Computed values

orthorhombic GaAg5Ca6 [Cmmm, orthorhombic] was studied in r2SCAN, where its 4d orbital population per Ag atom (occupied states) equals 9.9, its normalized first moment of the occupied Ag 4d projected density of states about E_F equals -4.97 eV, its 4s orbital population per Ga atom (occupied states) equals 1.7, its normalized first moment of the occupied Ga 4s projected density of states about E_F equals -5.78 eV, its 4p orbital population per Ga atom (occupied states) equals 3.4 and its normalized first moment of the occupied Ga 4p projected density of states about E_F equals -1.20 eV.
tetragonal GeVO4 [I-4, tetragonal] was studied in r2SCAN+U, where its 4s orbital population per Ge atom (occupied states) equals 0.5, its barycentre of the filled part of the Ge 4s band referenced to the valence band edge E_v equals -9.19 eV, its 4p orbital population per Ge atom (occupied states) equals 0.9, its barycentre of the filled part of the Ge 4p band referenced to the valence band edge E_v equals -6.24 eV, its 3d orbital population per V atom (occupied states) equals 3.0 and its barycentre of the filled part of the V 3d band referenced to the valence band edge E_v equals -4.21 eV.
Within r2SCAN, langasite-type lanthanum gallogermanate is found to have a 4p orbital population per Ga atom (occupied states) of 0.8, a barycentre of the filled part of the Ga 4p band referenced to the valence band edge E_v of -2.92 eV, a 4s orbital population per Ge atom (occupied states) of 0.6, a barycentre of the filled part of the Ge 4s band referenced to the valence band edge E_v of -6.89 eV, a 4p orbital population per Ge atom (occupied states) of 0.9 and a barycentre of the filled part of the Ge 4p band referenced to the valence band edge E_v of -3.78 eV.
Within r2SCAN+rVV10, MnCrSe4 [P2/m] is found to have a 3d orbital population per Mn atom (occupied states) of 5.3, a normalized first moment of the occupied Mn 3d projected density of states about E_F of -3.31 eV, a 3d orbital population per Cr atom (occupied states) of 4.8, a normalized first moment of the occupied Cr 3d projected density of states about E_F of -2.10 eV, a 4p orbital population per Se atom (occupied states) of 4.4 and a normalized first moment of the occupied Se 4p projected density of states about E_F of -2.88 eV.
Within r2SCAN, Sc3PtAuIn3 [P-6] is found to have a 5s orbital population per In atom (occupied states) of 1.2, a normalized first moment of the occupied In 5s projected density of states about E_F of -5.86 eV, a 5p orbital population per In atom (occupied states) of 2.4 and a normalized first moment of the occupied In 5p projected density of states about E_F of -2.83 eV.
orthorhombic ZnAg2La [Cmcm, orthorhombic] was studied in r2SCAN, where its 3d orbital population per Zn atom (occupied states) equals 10 and its normalized first moment of the occupied Zn 3d projected density of states about E_F equals -7.48 eV.
Within r2SCAN, orthorhombic NaH2F3 [Pnma, orthorhombic] is found to have a 1s orbital population per H atom (occupied states) of 0.3, a barycentre of the filled part of the H 1s band referenced to the valence band edge E_v of -4.68 eV, a 2p orbital population per F atom (occupied states) of 5.7 and a barycentre of the filled part of the F 2p band referenced to the valence band edge E_v of -1.09 eV.
Ba2ScGaO5 [Imma] was studied in r2SCAN, where its 5p orbital population per Ba atom (occupied states) equals 5.9, its barycentre of the filled part of the Ba 5p band referenced to the valence band edge E_v equals -10.61 eV, its 3d orbital population per Sc atom (occupied states) equals 1.2, its barycentre of the filled part of the Sc 3d band referenced to the valence band edge E_v equals -2.00 eV, its 4s orbital population per Ga atom (occupied states) equals 0.5 and its barycentre of the filled part of the Ga 4s band referenced to the valence band edge E_v equals -5.82 eV.
triclinic C20H36Cl2CuN12O8 [P-1, triclinic] was studied in r2SCAN+rVV10, where its 3d orbital population per Cu atom (occupied states) equals 9.3, its barycentre of the filled part of the Cu 3d band referenced to the valence band edge E_v equals -2.27 eV, its 2p orbital population per C atom (occupied states) equals 2.7, its barycentre of the filled part of the C 2p band referenced to the valence band edge E_v equals -6.15 eV, its 2p orbital population per O atom (occupied states) equals 4.6 and its barycentre of the filled part of the O 2p band referenced to the valence band edge E_v equals -4.51 eV.
Within r2SCAN+U+rVV10, K4Ti4OBr12 [C2/m] is found to have a 4p orbital population per Br atom (occupied states) of 5.5 and a barycentre of the filled part of the Br 4p band referenced to the valence band edge E_v of -3.14 eV.
monoclinic Zn3AgSc6 [P21/m, monoclinic] was studied in r2SCAN, where its 3d orbital population per Sc atom (occupied states) equals 2.0, its normalized first moment of the occupied Sc 3d projected density of states about E_F equals -1.29 eV, its 4d orbital population per Ag atom (occupied states) equals 9.7, its normalized first moment of the occupied Ag 4d projected density of states about E_F equals -5.40 eV, its 3d orbital population per Zn atom (occupied states) equals 9.9 and its normalized first moment of the occupied Zn 3d projected density of states about E_F equals -7.15 eV.
Within r2SCAN+U, cubic TaNiBa2O6 [Fm-3m, cubic] is found to have a 2p orbital population per O atom (occupied states) of 5.1 and a normalized first moment of the occupied O 2p projected density of states about E_F of -2.06 eV.
Within r2SCAN, tetragonal BiAu2Er5 [I4/mcm, tetragonal] is found to have a 6p orbital population per Bi atom (occupied states) of 3.8 and a normalized first moment of the occupied Bi 6p projected density of states about E_F of -2.98 eV.
monoclinic ClO2RuF6 [P2/c, monoclinic] was studied in r2SCAN+rVV10, where its 2p orbital population per F atom (occupied states) equals 5.5 and its barycentre of the filled part of the F 2p band referenced to the valence band edge E_v equals -2.96 eV.
tetragonal InZn2Rh5La2 [P4/mbm, tetragonal] was studied in r2SCAN, where its 5d orbital population per La atom (occupied states) equals 2.3, its normalized first moment of the occupied La 5d projected density of states about E_F equals -2.77 eV, its 4f orbital population per La atom (occupied states) equals 0.3, its normalized first moment of the occupied La 4f projected density of states about E_F equals -1.73 eV, its 4d orbital population per Rh atom (occupied states) equals 8.5 and its normalized first moment of the occupied Rh 4d projected density of states about E_F equals -1.97 eV.
Within r2SCAN, Dy3Mn3Ga2Si [P-62m] is found to have a 4p orbital population per Ga atom (occupied states) of 2.7, a normalized first moment of the occupied Ga 4p projected density of states about E_F of -1.71 eV, a 3p orbital population per Si atom (occupied states) of 3.5 and a normalized first moment of the occupied Si 3p projected density of states about E_F of -3.03 eV.
Within r2SCAN+rVV10, orthorhombic BiGaLa4O [Cmcm, orthorhombic] is found to have a 5d orbital population per La atom (occupied states) of 1.9, a normalized first moment of the occupied La 5d projected density of states about E_F of -1.97 eV, a 4f orbital population per La atom (occupied states) of 0.2, a normalized first moment of the occupied La 4f projected density of states about E_F of -2.12 eV, a 4s orbital population per Ga atom (occupied states) of 1.3 and a normalized first moment of the occupied Ga 4s projected density of states about E_F of -5.69 eV.
Within r2SCAN, monoclinic Mo2W3Ta2 [C2/m, monoclinic] is found to have a 5d orbital population per Ta atom (occupied states) of 4.0, a normalized first moment of the occupied Ta 5d projected density of states about E_F of -2.46 eV, a 5d orbital population per W atom (occupied states) of 4.9, a normalized first moment of the occupied W 5d projected density of states about E_F of -2.64 eV, a 4d orbital population per Mo atom (occupied states) of 5.2 and a normalized first moment of the occupied Mo 4d projected density of states about E_F of -2.57 eV.
Within r2SCAN, antiferroelectric lead zirconate is found to have a 2p orbital population per O atom (occupied states) of 4.9 and a barycentre of the filled part of the O 2p band referenced to the valence band edge E_v of -2.31 eV.
Within r2SCAN+rVV10, trigonal SnScKBr6 [P-31c, trigonal] is found to have a 3p orbital population per K atom (occupied states) of 6.0, a barycentre of the filled part of the K 3p band referenced to the valence band edge E_v of -12.68 eV, a 3d orbital population per Sc atom (occupied states) of 1.5, a 5s orbital population per Sn atom (occupied states) of 2.0, a barycentre of the filled part of the Sn 5s band referenced to the valence band edge E_v of -4.67 eV and a 5p orbital population per Sn atom (occupied states) of 1.4.
tetragonal GaIn4Ag3La2 [P-4m2, tetragonal] was studied in r2SCAN, where its 4p orbital population per Ga atom (occupied states) equals 2.2 and its normalized first moment of the occupied Ga 4p projected density of states about E_F equals -3.08 eV.
SrTaIr2Al [I-4m2] was studied in r2SCAN, where its 5d orbital population per Ta atom (occupied states) equals 3.9, its normalized first moment of the occupied Ta 5d projected density of states about E_F equals -3.09 eV, its 5d orbital population per Ir atom (occupied states) equals 8.1, its normalized first moment of the occupied Ir 5d projected density of states about E_F equals -3.31 eV, its 3p orbital population per Al atom (occupied states) equals 2.2 and its normalized first moment of the occupied Al 3p projected density of states about E_F equals -3.77 eV.
Within r2SCAN+rVV10, monoclinic C2H8BiGeNS4 [P21, monoclinic] is found to have a 2p orbital population per N atom (occupied states) of 3.1, a barycentre of the filled part of the N 2p band referenced to the valence band edge E_v of -7.87 eV, a 1s orbital population per H atom (occupied states) of 0.6, a barycentre of the filled part of the H 1s band referenced to the valence band edge E_v of -5.86 eV, a 6s orbital population per Bi atom (occupied states) of 2.0 and a barycentre of the filled part of the Bi 6s band referenced to the valence band edge E_v of -9.51 eV.
tetragonal Au2RhLa [I4/mmm, tetragonal] was studied in r2SCAN, where its 5d orbital population per La atom (occupied states) equals 2.3, its normalized first moment of the occupied La 5d projected density of states about E_F equals -2.89 eV, its 4f orbital population per La atom (occupied states) equals 0.3, its normalized first moment of the occupied La 4f projected density of states about E_F equals -2.01 eV, its 4d orbital population per Rh atom (occupied states) equals 8.5 and its normalized first moment of the occupied Rh 4d projected density of states about E_F equals -1.66 eV.
orthorhombic GaCu2Y2 [Immm, orthorhombic] was studied in r2SCAN, where its 4p orbital population per Ga atom (occupied states) equals 2.8 and its normalized first moment of the occupied Ga 4p projected density of states about E_F equals -2.34 eV.
cryolite-type ScNa3Cl6 was studied in r2SCAN, where its 3d orbital population per Sc atom (occupied states) equals 1.5, its 3p orbital population per Cl atom (occupied states) equals 5.6 and its barycentre of the filled part of the Cl 3p band referenced to the valence band edge E_v equals -1.13 eV.
orthorhombic La6N3S4Cl [Pnma, orthorhombic] was studied in r2SCAN, where its 5d orbital population per La atom (occupied states) equals 1.7, its barycentre of the filled part of the La 5d band referenced to the valence band edge E_v equals -2.40 eV, its 4f orbital population per La atom (occupied states) equals 0.2, its barycentre of the filled part of the La 4f band referenced to the valence band edge E_v equals -1.09 eV, its 2p orbital population per N atom (occupied states) equals 3.9 and its barycentre of the filled part of the N 2p band referenced to the valence band edge E_v equals -0.94 eV.
Within r2SCAN, tetragonal IrGdBN [P4/nmm, tetragonal] is found to have a 2p orbital population per B atom (occupied states) of 2.2, a normalized first moment of the occupied B 2p projected density of states about E_F of -5.12 eV, a 2p orbital population per N atom (occupied states) of 4.1 and a normalized first moment of the occupied N 2p projected density of states about E_F of -4.17 eV.
Within r2SCAN, La8CoRuRh2 [P2/m] is found to have a 5d orbital population per La atom (occupied states) of 2.1, a normalized first moment of the occupied La 5d projected density of states about E_F of -1.78 eV, a 4f orbital population per La atom (occupied states) of 0.2, a normalized first moment of the occupied La 4f projected density of states about E_F of -1.89 eV, a 3d orbital population per Co atom (occupied states) of 8.0 and a normalized first moment of the occupied Co 3d projected density of states about E_F of -1.67 eV.
Within r2SCAN+rVV10, triclinic C28H34N4 [P-1, triclinic] is found to have a 2p orbital population per C atom (occupied states) of 2.8, a barycentre of the filled part of the C 2p band referenced to the valence band edge E_v of -5.27 eV, a 1s orbital population per H atom (occupied states) of 0.7, a barycentre of the filled part of the H 1s band referenced to the valence band edge E_v of -5.58 eV, a 2p orbital population per N atom (occupied states) of 3.5 and a barycentre of the filled part of the N 2p band referenced to the valence band edge E_v of -3.84 eV.
monoclinic Mn2FeP3O12 [C2/c, monoclinic] was studied in r2SCAN+U, where its 3d orbital population per Mn atom (occupied states) equals 4.9, its barycentre of the filled part of the Mn 3d band referenced to the valence band edge E_v equals -3.83 eV, its 3d orbital population per Fe atom (occupied states) equals 5.6, its barycentre of the filled part of the Fe 3d band referenced to the valence band edge E_v equals -7.31 eV, its 3p orbital population per P atom (occupied states) equals 1.0 and its barycentre of the filled part of the P 3p band referenced to the valence band edge E_v equals -6.01 eV.
Within r2SCAN, rhombohedral barium hexafluorogermanate [R-3m, rhombohedral] is found to have a 2p orbital population per F atom (occupied states) of 5.6 and a barycentre of the filled part of the F 2p band referenced to the valence band edge E_v of -1.62 eV.